{"formula": "CoPtSe4", "sg": "No. 10", "xc": "PBEsol+DMFT", "Sommerfeld parameter γ [mJ/(mol K²)]": 4.284}
{"formula": "Pd2Au", "sg": "No. 139", "xc": "PBEsol+DMFT", "Sommerfeld parameter γ [mJ/(mol K²)]": 9.423}
{"formula": "La3Si3Cl2", "sg": "No. 12", "xc": "r²SCAN+rVV10", "energy above the convex hull [meV atom⁻¹]": 0.0, "cohesive energy of the solid [eV/atom]": 5.26, "total DOS at the Fermi energy [per eV per atom]": 0.29, "Sommerfeld constant without mass enhancement [mJ/(mol K²)]": 5.36, "ρ [g/cc]": 4.70}
{"formula": "Sc6Ag5Ga", "sg": "No. 65", "xc": "r²SCAN", "energy above the convex hull [meV atom⁻¹]": 5, "cohesive energy of the solid [eV/atom]": 3.79, "total DOS at the Fermi energy [per eV per atom]": 0.66, "Sommerfeld constant without mass enhancement [mJ/(mol K²)]": 18.7, "ρ [g/cc]": 6.16}
{"formula": "amorphous Ni-Fe-B (33 at.% Fe and 10 at.% B, balance Ni)", "xc": "r²SCAN", "remark": "a learned potential made the glass", "vibrational entropy at 300 K [k_B per atom]": 3.39, "zero-point energy [meV atom⁻¹]": 41.1}
{"formula": "amorphous Se-As-Si (27 at.% As and 23 at.% Si, balance Se)", "xc": "r²SCAN+rVV10", "remark": "a learned potential made the glass", "vibrational entropy at 300 K [k_B per atom]": 4.29, "zero-point energy [meV atom⁻¹]": 36.2}
{"formula": "La2Pt3AgAs4", "sg": "No. 115", "xc": "r²SCAN", "energy above the convex hull [meV atom⁻¹]": 110, "cohesive energy of the solid [eV/atom]": 4.88, "total DOS at the Fermi energy [per eV per atom]": 0.27, "Sommerfeld constant without mass enhancement [mJ/(mol K²)]": 6.3, "ρ [g/cc]": 10.45, "SOC-corrected formation energy [eV/atom]": -0.935}
{"formula": "Ra2AmReO6", "sg": "No. 225", "xc": "r²SCAN", "energy above the convex hull [meV atom⁻¹]": 0.0, "cohesive energy of the solid [eV/atom]": 5.66, "total DOS at the Fermi energy [per eV per atom]": 0.23, "Sommerfeld constant without mass enhancement [mJ/(mol K²)]": 5.4, "ρ [g/cc]": 10.3, "SOC-corrected formation energy [eV/atom]": -2.691}
{"formula": "BaAu2NbS4", "sg": "No. 8", "xc": "PET-OMat, harmonic, at constant volume, on a structure that the potential relaxed and DFT didn't", "harmonic vibrational heat capacity at T = 298 K using a machine-learning force field (MLFF) [J/(mol K)]": 183.2}
{"formula": "La12Co5Sb", "sg": "No. 71", "xc": "r²SCAN", "energy above the convex hull [meV atom⁻¹]": 59, "cohesive energy of the solid [eV/atom]": 4.24, "total DOS at the Fermi energy [per eV per atom]": 0.80, "Sommerfeld constant without mass enhancement [mJ/(mol K²)]": 33.8, "ρ [g/cc]": 6.82, "SOC-corrected formation energy [eV/atom]": -0.165}
{"formula": "Pd4Sn3Ge", "sg": "No. 6", "xc": "r²SCAN", "energy above the convex hull [meV atom⁻¹]": 13, "cohesive energy of the solid [eV/atom]": 4.23, "total DOS at the Fermi energy [per eV per atom]": 0.26, "Sommerfeld constant without mass enhancement [mJ/(mol K²)]": 4.96, "ρ [g/cc]": 9.50, "SOC-corrected formation energy [eV/atom]": -0.464}
{"formula": "ZrTiMo14", "sg": "Cmmm", "xc": "r²SCAN", "energy above the convex hull [meV atom⁻¹]": 39, "cohesive energy of the solid [eV/atom]": 5.61, "total DOS at the Fermi energy [per eV per atom]": 0.50, "Sommerfeld constant without mass enhancement [mJ/(mol K²)]": 18.7, "ρ [g/cc]": 9.65}
{"formula": "Ba2SiS4", "sg": "No. 62", "xc": "r²SCAN+rVV10", "S_vib at 50 K [J/(mol K)]": 37.1, "S_vib at 100 K [J/(mol K)]": 93.8, "S_vib at 200 K [J/(mol K)]": 179.2, "S_vib at 298 K [J/(mol K)]": 238.7, "S_vib at 600 K [J/(mol K)]": 353.5, "S_vib at 1000 K [J/(mol K)]": 441.0}
{"formula": "Ca2RhGa3", "sg": "No. 166", "xc": "r²SCAN", "energy above the convex hull [meV atom⁻¹]": 64, "cohesive energy of the solid [eV/atom]": 3.64, "total DOS at the Fermi energy [per eV per atom]": 0.40, "Sommerfeld constant without mass enhancement [mJ/(mol K²)]": 5.64, "ρ [g/cc]": 5.74}
{"formula": "Ir2CoNi", "sg": "No. 12", "xc": "PBEsol+DMFT", "Sommerfeld parameter γ [mJ/(mol K²)]": 33.472}
{"formula": "Ca2ZnGa2", "sg": "No. 12", "xc": "r²SCAN", "energy above the convex hull [meV atom⁻¹]": 20, "cohesive energy of the solid [eV/atom]": 2.75, "total DOS at the Fermi energy [per eV per atom]": 0.62, "Sommerfeld constant without mass enhancement [mJ/(mol K²)]": 7.35, "ρ [g/cc]": 4.14}
{"formula": "Zr2AgGa2", "sg": "No. 127", "xc": "r²SCAN", "energy above the convex hull [meV atom⁻¹]": 69, "cohesive energy of the solid [eV/atom]": 4.50, "total DOS at the Fermi energy [per eV per atom]": 0.53, "Sommerfeld constant without mass enhancement [mJ/(mol K²)]": 6.25, "ρ [g/cc]": 7.67}
{"formula": "Mo2Pt", "sg": "No. 12", "xc": "r²SCAN", "energy above the convex hull [meV atom⁻¹]": 94, "cohesive energy of the solid [eV/atom]": 5.79, "total DOS at the Fermi energy [per eV per atom]": 0.61, "Sommerfeld constant without mass enhancement [mJ/(mol K²)]": 4.35, "ρ [g/cc]": 13.95, "SOC-corrected formation energy [eV/atom]": -0.135}
{"formula": "Nb10Ge7", "sg": "No. 162", "xc": "r²SCAN", "energy above the convex hull [meV atom⁻¹]": 8, "cohesive energy of the solid [eV/atom]": 5.90, "total DOS at the Fermi energy [per eV per atom]": 0.57, "Sommerfeld constant without mass enhancement [mJ/(mol K²)]": 23.0, "ρ [g/cc]": 8.39}
{"formula": "YbRhGe", "sg": "No. 62", "xc": "r²SCAN", "energy above the convex hull [meV atom⁻¹]": 0.0, "cohesive energy of the solid [eV/atom]": 4.70, "total DOS at the Fermi energy [per eV per atom]": 1.06, "Sommerfeld constant without mass enhancement [mJ/(mol K²)]": 7.53, "ρ [g/cc]": 10.49, "SOC-corrected formation energy [eV/atom]": -0.947}
{"formula": "CaPd4P2", "sg": "No. 136", "xc": "r²SCAN", "energy above the convex hull [meV atom⁻¹]": 36, "cohesive energy of the solid [eV/atom]": 4.39, "total DOS at the Fermi energy [per eV per atom]": 0.53, "Sommerfeld constant without mass enhancement [mJ/(mol K²)]": 8.68, "ρ [g/cc]": 7.80}
{"formula": "Sc4Rh2PtIn", "sg": "No. 166", "xc": "r²SCAN", "energy above the convex hull [meV atom⁻¹]": 93, "cohesive energy of the solid [eV/atom]": 5.32, "total DOS at the Fermi energy [per eV per atom]": 0.55, "Sommerfeld constant without mass enhancement [mJ/(mol K²)]": 10.40, "ρ [g/cc]": 7.91, "SOC-corrected formation energy [eV/atom]": -0.929}
{"formula": "TiNb2C3", "sg": "No. 12", "xc": "r²SCAN, quasi-harmonic to first order, at constant pressure, with the electrons' part, if any", "heat capacity at constant pressure at 300 K (r2SCAN) [J/(mol K)]": 111.6}
{"formula": "amorphous W-Ti (28 at.% Ti, balance W)", "xc": "r²SCAN", "remark": "a learned potential made the glass; some cells are partly ordered", "D(EF) [per eV per atom]": 0.81, "bare Sommerfeld coefficient [×10⁻⁴ k_B/K per atom]": 2.3}
{"formula": "Cu2ScO4", "sg": "C2/c", "xc": "harmonic phonons in HSE06 (with PBEsol+U's Born charges)", "S_vib (298 K, HSE06) [J/(mol K)]": 118.3, "heat capacity at 298 K in the harmonic approximation (HSE06) [J/(mol K)]": 130.2, "upper edge divided by lower edge of the lowest-frequency gap in the HSE06 phonon spectrum (set to 1 without a gap)": 1, "HSE06 highest zone-center phonon frequency without the non-analytical correction [cm-1]": 698, "frequency of the most unstable phonon mode in HSE06 (negative, or 0 if all modes are stable) [cm-1]": 0, "lowest zone-center optical phonon frequency (HSE06, imaginary shown as negative) [cm-1]": 153}
{"formula": "Sb4As3", "sg": "No. 166", "xc": "r²SCAN+rVV10, harmonic", "upper limit of the r2SCAN phonon spectrum [cm-1]": 212, "vibrational entropy S_vib at 298 K (r2SCAN) [J/(mol K)]": 291.2, "r2SCAN most negative phonon frequency (0 if no imaginary modes) [cm-1]": 0, "single-axis r.m.s. atomic displacement √⟨u²⟩ of Sb at T = 0 K (r2SCAN meta-GGA) [angstrom]": 0.0406, "centroid of the Sb-projected phonon DOS calculated with r2SCAN [cm-1]": 108, "antimony mean force constant ⟨F⟩ calculated with r2SCAN [N/m]": 102}
{"formula": "VReS3Te", "sg": "No. 156", "xc": "PBEsol+DMFT", "Sommerfeld parameter γ [mJ/(mol K²)]": 12.468}
{"formula": "Se2S", "sg": "No. 5", "xc": "r²SCAN+rVV10", "S_vib at 50 K [J/(mol K)]": 21.3, "S_vib at 100 K [J/(mol K)]": 48.0, "S_vib at 200 K [J/(mol K)]": 87.9, "S_vib at 298 K [J/(mol K)]": 114.9, "S_vib at 600 K [J/(mol K)]": 165.3, "S_vib at 1000 K [J/(mol K)]": 203.1}
{"formula": "MoAs2", "sg": "No. 12", "xc": "PBEsol", "lowest optical phonon frequency at Γ (imaginary shown as negative) [cm-1]": 138.4, "linear CTE α_avg (300 K) [ppm/K]": 7.838, "Grüneisen parameter at 300 K": 1.558, "heat capacity Cp at 300 K [J/(mol K)]": 70.89, "absolute entropy at 298.15 K [J/(mol K)]": 87.60}
{"formula": "FeCoNiPt", "sg": "No. 47", "xc": "r²SCAN", "energy above the convex hull [meV atom⁻¹]": 5, "cohesive energy of the solid [eV/atom]": 5.15, "total DOS at the Fermi energy [per eV per atom]": 0.50, "Sommerfeld constant without mass enhancement [mJ/(mol K²)]": 4.68, "ρ [g/cc]": 12.43, "SOC-corrected formation energy [eV/atom]": -0.218}
{"formula": "Ta4Mn", "sg": "No. 87", "xc": "PBEsol+DMFT", "Sommerfeld parameter γ [mJ/(mol K²)]": 10.510}
{"formula": "TaNiS5", "sg": "Cmcm", "xc": "r²SCAN+rVV10", "energy above the convex hull [meV atom⁻¹]": 83, "cohesive energy of the solid [eV/atom]": 4.75, "total DOS at the Fermi energy [per eV per atom]": 0.21, "Sommerfeld constant without mass enhancement [mJ/(mol K²)]": 3.50, "ρ [g/cc]": 5.13, "SOC-corrected formation energy [eV/atom]": -0.662}